Computed values

| formula | symmetry | functional | result |
|---|---|---|---|
| CsNpS3 | Pm-3m, No. 221 | r2SCAN+rVV10 | Np spin moment magnitude (with SOC) 2.17 Bohr magnetons; S spin moment magnitude (with SOC) 0.15 Bohr magnetons; total ms (with SOC) 1.86 μB per formula unit |
| PbTe2 | I4/mcm, No. 140 | r2SCAN+rVV10, for the best-conducting or the mean polarisation | photon energy at which the imaginary part of the interband dielectric function reaches 1 (highest-conductivity polarization or polarization average) 0.31 eV |
| CoCuO7P2 | P1, No. 1 | r2SCAN+U | bulk modulus B0 96 GPa |
| C6H18I6N2Pb | P2_1/c, No. 14 | r2SCAN shifted to the HSE06 gap+SOC | n (λ = 589 nm, E at 37° to a) 2.18; refractive index n along [010] at λ = 589 nm 2.24; n(589 nm) at 46° from c 2.30 |